Within PET-MAD, harmonic, on a structure that the potential relaxed and DFT didn't, Ru6ThY2 (C2/c, no. 15) is found to have a MLIP-predicted lowest ω_opt(Γ) (< 0 if imaginary) of 41 cm⁻¹, a MLIP highest zone-center phonon frequency without the non-analytical correction of 240 cm⁻¹, a lowest cell-doubling zone-boundary phonon frequency (MLIP, imaginary modes shown as negative) of 22 cm⁻¹, a most negative phonon frequency (MLIP, 0 if no imaginary modes) of 0 cm⁻¹, a phonon ω_max (MLIP) of 243 cm⁻¹ and an average phonon frequency from a machine-learning interatomic potential of 129 cm⁻¹.
Within PET-MAD, harmonic, on a structure that the potential relaxed and DFT didn't, Y2BiO5 (P-1) is found to have a MLIP-predicted lowest ω_opt(Γ) (< 0 if imaginary) of 65 cm⁻¹, a MLIP highest zone-center phonon frequency without the non-analytical correction of 644 cm⁻¹, a lowest cell-doubling zone-boundary phonon frequency (MLIP, imaginary modes shown as negative) of 42 cm⁻¹, a most negative phonon frequency (MLIP, 0 if no imaginary modes) of 0 cm⁻¹, a phonon ω_max (MLIP) of 650 cm⁻¹ and an average phonon frequency from a machine-learning interatomic potential of 305 cm⁻¹.